{"compound": "VNi₂Ga", "space_group": "P4/mmm", "method": "DFT-r2SCAN", "bulk resistivity at room temperature [uOhm cm]": 21.7}